Calculated properties

compound  space group  theory  result
TaO(PO4)  Cc  DFT (r2SCAN)  convex hull distance ΔE_hull 20 meV atom⁻¹; E_coh 6.44 eV atom⁻¹; ρ_calc 5.45 g/cc; formation energy E_f calculated with spin–orbit coupling (SOC) -2.789 eV atom⁻¹
Na4La3YTe8  R-3m  r2SCAN+rVV10  convex hull distance ΔE_hull 5 meV atom⁻¹; E_coh 4.22 eV atom⁻¹; ρ_calc 5.03 g/cc; formation energy E_f calculated with spin–orbit coupling (SOC) -1.617 eV atom⁻¹
triclinic TlBi3V2O10  P1  DFT (r2SCAN)  convex hull distance ΔE_hull 6 meV atom⁻¹; E_coh 4.79 eV atom⁻¹; ρ_calc 7.00 g/cc; formation energy E_f calculated with spin–orbit coupling (SOC) -1.770 eV atom⁻¹
triclinic C14H12N2O8  P-1  r2SCAN+rVV10  convex hull distance ΔE_hull 195 meV atom⁻¹; E_coh 5.16 eV atom⁻¹; ρ_calc 1.77 g/cc